Computed values

* Ba2Fe6O11 (Pnnm), Co_i defect: r2SCAN+U binding energy of one added Co atom -1.77 eV, volume that one added Co atom takes up 14.3 Å³, change of the cell's net moment with one Co atom added 3 μB